Computed values

crystal & space group & functional & remark & magnetic moment [μB/formula unit] \\
\hline
W2YbLiO8 & P2/c & DFT (PBEsol) & - & 1.00 \\
V2TbK2RbO8 & P-3m1 & r2SCAN+rVV10 & 4f moments left out & 0.00 \\
LuNd2Li3S6 & P-3m1 & DFT (r2SCAN) & 4f moments left out & 0.00 \\
FeB-type MnB & - & LDA (VWN) & - & 1.71 \\
FeCoV2O6 & P-1 & PBE+U & another spin order may be lower & 1.0 \\
GaCu3Ca4 & Amm2 & DFT (PBEsol) & - & 0.00 \\
CrKSi3O8 & Cm & DFT (r2SCAN) & - & 0.00 \\
Ba2Si & Pnma & r2SCAN+rVV10 & - & 0.00 \\